[PET-OMat-S (machine-learned potential)] SnSi7 (R3, rhombohedral): volume of the unit cell (hexagonal axes) = 476.3 Å³, number of formula units Z = 3